Calculated properties

1. orthorhombic intermetallic Ti<sub>2</sub>ReIr (space group No. 63): r²SCAN shear modulus μ 133 GPa, elastic modulus (E) 339 GPa
2. hexagonal Y<sub>3</sub>Rh<sub>9</sub>Ga<sub>3</sub>Si<sub>2</sub> (yttrium rhodium gallium silicide) (space group No. 189): r²SCAN B<sub>0</sub> 170 GPa
3. monoclinic intermetallic Ti<sub>4</sub>Co<sub>2</sub>In<sub>5</sub> (space group No. 10): r²SCAN Ti 3d PDOS at E<sub>F</sub> (states/eV/Ti atom) 0.67, Co 3d PDOS at E<sub>F</sub> (states/eV/Co atom) 0.30, In 5s PDOS at E<sub>F</sub> (states/eV/In atom) 0.019, In 5p PDOS at E<sub>F</sub> (states/eV/In atom) 0.15
4. monoclinic Zr<sub>2</sub>Ta<sub>2</sub>Ge<sub>3</sub> (zirconium tantalum germanide) (space group No. 12): PET-OMAD-S (machine-learned potential) (remark: without LO-TO splitting) top zone-centre optical mode 245 1/cm
5. hexagonal AgIn<sub>2</sub>MoS<sub>2</sub> (silver indium molybdenum sulfide) (space group No. 187): r2SCAN+rVV10 net magnetization 0.00 μB per atom
6. cubic V<sub>3</sub>Si: r2SCANh second-order elastic constant C<sub>33</sub> 322 GPa, second-order elastic constant C<sub>44</sub> 75.1 GPa, second-order elastic constant C<sub>66</sub> 75.1 GPa [lab value: C44 77.1 GPa (A15, single crystal, 77 K)]
7. triclinic NaMnPO<sub>5</sub> (space group No. 2): r²SCAN ΔH<sub>f</sub> -2.30 eV/atom
8. Ba4GaN (space group C2/m): r2SCAN+rVV10 η<sub>Q</sub>(Ga) 0.90, η<sub>Q</sub>(N) 0.65
9. P6/mmm TaB2(10-11) on P63/mmc WSe2(0001): r2SCAN+rVV10 with HSE06 band edges (remark: this method failed a lab check: a barrier's change between two metals on one substrate) electron barrier height 0.465 eV, hole barrier height 0.951 eV
10. rhombohedral ZnSc<sub>2</sub>SnO<sub>6</sub> (zinc scandium tin oxide) (space group No. 146), at the lattice parameters of ZnIn<sub>2</sub>SnO<sub>6</sub>: DD-r2SCANH theoretical band gap 5.43 eV
11. orthorhombic Ba<sub>3</sub>Al<sub>2</sub>F<sub>12</sub> (barium aluminum fluoride) (space group No. 58), S substitutional on F (S<sub>F</sub>), 4g site at (0.04, 0.86, 0), under growth conditions most favorable to the defect: r2SCAN with HSE06 band edges (remark: further charges may be stable) charge-state +3 formation energy (E<sub>F</sub> at the VB maximum) -5.80 eV, charge-state +2 formation energy (E<sub>F</sub> at the VB maximum) -3.92 eV, charge-state 0 formation energy (E<sub>F</sub> at the VB maximum) 1.95 eV, charge-state -1 formation energy (E<sub>F</sub> at the VB maximum) 6.90 eV
12. monoclinic LiNiOF<sub>2</sub> (space group No. 14): HSE06 largest absolute integrated magnetization in any Ni atomic sphere 1.74 μ_B
13. monoclinic Ag<sub>3</sub>Sc<sub>2</sub>SnSe<sub>6</sub> (silver scandium tin selenide) (space group No. 12): r²SCAN principal EFG component V<sub>zz</sub> at the Sc site 0.30 ×10²¹ V/m², η<sub>Q</sub>(Sc) 0.52, magnitude of the Sc quadrupole coupling constant 1.61 MHz, max. NQR freq. (Sc) 0.335 MHz, principal EFG component V<sub>zz</sub> at the Sn site -0.35 ×10²¹ V/m², η<sub>Q</sub>(Sn) 0.82
14. AlAs (aluminum arsenide), temperature: 300 K: r²SCAN lattice heat conductivity 100 W/(m K), lattice thermal conductivity without isotope scattering 100 W/(m K), lattice thermal conductivity at a grain size of 100 nm 28 W/(m K), phonon thermal diffusivity 64 mm²/s, constant-volume volumetric heat capacity ρc_v 1.59 MJ/(m³ K), anharmonic phonon linewidth as a percentage of phonon frequency (weighted by heat capacity) 0.28 [lab value: thermal conductivity 84 W/(m K) (sphalerite, 300 K)]
15. rhombohedral intermetallic BaRh<sub>2</sub>Zn (space group No. 166): TM mean density of states in a window of roughly ±0.4 eV centred on E<sub>F</sub> 0.764 states/eV per atom
16. orthorhombic Na<sub>3</sub>Fe<sub>2</sub>S<sub>4</sub> (sodium iron sulfide) (space group No. 62): r²SCAN Pugh's ratio B/G 1.58, longitudinal speed of sound 4.23 km/s, speed of sound (transverse waves) 2.48 km/s, average elastic wave velocity v<sub>m</sub> 2.75 km/s, T<sub>Debye</sub> 298 K, lower limit of lattice thermal conductivity 0.68 W/(m K)
17. rhombohedral In<sub>3</sub>Se<sub>2</sub> (indium selenide) (space group No. 166): r2SCAN+rVV10 net magnetization 0.00 μB per atom
18. monoclinic ordered Mg<sub>0.5</sub>Zn<sub>0.5</sub>VO<sub>3</sub> (space group No. 8): r2SCAN+U shear modulus μ 34.8 GPa, elastic modulus (E) 93.6 GPa, transverse contraction ratio 0.35, density ρ 3.64 g cm⁻³, bulk modulus 93.1 GPa, universal anisotropy 2.4
19. monoclinic Na<sub>3</sub>BiSiO<sub>4</sub>(CO<sub>3</sub>) (space group No. 11): r²SCAN mean atoms-in-molecules (AIM) charge on Na 0.89 e, mean atoms-in-molecules (AIM) charge on Bi 1.99 e, mean atoms-in-molecules (AIM) charge on Si 3.29 e, mean atoms-in-molecules (AIM) charge on C 2.33 e, mean atoms-in-molecules (AIM) charge on O -1.47 e
20. tetragonal intermetallic WTaNbRu<sub>3</sub> (space group No. 99): MACE-MPA-0 (machine-learned potential) average volume per atom 15.7 A^3/atom
21. pirquitasite (Ag<sub>2</sub>ZnSnS<sub>4</sub>) (space group No. 82), Sr substitutional on Ag (Sr<sub>Ag</sub>), on the 2c site with fractional coordinates (0, 0.5, 0.25): r2SCAN with HSE06 band edges (+1/0) defect level above the top of the valence band 1.61 eV, donor ionization energy (+1/0) 0.03 eV
22. orthorhombic Zr<sub>3</sub>SiP (space group No. 63): PBEsol Debye temperature derived from elastic moduli 354.9 K
23. monoclinic Sr<sub>2</sub>NbN<sub>3</sub> (strontium niobium nitride) (space group No. 15), vanadium substitutional on Nb: r2SCAN with HSE06 band edges (remark: further charges may be stable) (+4/+1) defect level above the top of the valence band 0.11 eV, (+4/+1) defect level below the bottom of the conduction band 3.25 eV, (+1/0) defect level above the top of the valence band 0.20 eV, donor ionization energy (+1/0) 3.16 eV, acceptor ionization energy (0/-1) 2.99 eV, (0/-1) defect level below the bottom of the conduction band 0.37 eV
24. cubic intermetallic YAgAu<sub>4</sub> (space group No. 216): HSE06 theoretical band gap 0.00 eV
25. monoclinic SrIn<sub>2</sub>I<sub>4</sub> (strontium indium iodide) (space group No. 12), under an applied pressure of 2 GPa: r²SCAN lowest zone-center optical phonon frequency (negative if imaginary) 28.95 1/cm, ⟨ε<sub>∞</sub>⟩ 5.508, n<sub>avg</sub> (long-wavelength limit, mean over directions) 2.347
26. delafossite CuCrO<sub>2</sub>, temperature: 300 K: r2SCAN+U κ<sub>L</sub> along a in a single 100 nm grain 27 W/(m K), lattice thermal conductivity along the b axis within a single 100 nm grain 27 W/(m K), lattice thermal conductivity along the c axis within a single 100 nm grain 34 W/(m K)
27. orthorhombic Ag<sub>2</sub>CdGeTe<sub>2</sub>Se<sub>2</sub> (space group No. 42), Te monovacancy (V<sub>Te</sub>), at the allowed chemical potentials that minimize its formation energy: r2SCAN+rVV10 with HSE06 band edges (remark: further charges may be stable) defect formation enthalpy with the Fermi energy at midgap 1.45 eV
28. tetragonal intermetallic Y<sub>3</sub>RuAu<sub>2</sub> (space group No. 123): r²SCAN reflectance at a wavelength of 450 nm 38 %, reflectance at a wavelength of 550 nm 53 %, reflectance at a wavelength of 633 nm 50 %, reflectance at a wavelength of 650 nm 51 %
29. rhombohedral Y<sub>3</sub>BiO<sub>6</sub> (yttrium bismuth oxide) (space group No. 148): r2SCAN shifted to the HSE06 gap n<sub>o</sub>(589 nm) 2.13, index of refraction for c-polarized light (589 nm) 2.12
30. monoclinic Sr<sub>2</sub>AgPuO<sub>6</sub> (strontium silver plutonium oxide) (space group No. 12): r2SCAN+U mean atoms-in-molecules (AIM) charge on Ag 0.78 e, mean atoms-in-molecules (AIM) charge on Sr 1.65 e, mean atoms-in-molecules (AIM) charge on Pu 2.66 e, mean atoms-in-molecules (AIM) charge on O -1.12 e
31. triclinic Ba<sub>10</sub>MgMn<sub>6</sub>O<sub>24</sub>F<sub>2</sub> (space group No. 1): r2SCAN+U E above hull 106 meV/atom, density ρ 4.78 g cm⁻³
32. tetragonal Ca<sub>10</sub>Sb<sub>4</sub>O<sub>3</sub> (space group No. 139): r²SCAN reflectance at a wavelength of 450 nm 29 %, reflectance at a wavelength of 550 nm 20 %, reflectance at a wavelength of 633 nm 15 %, reflectance at a wavelength of 650 nm 15 %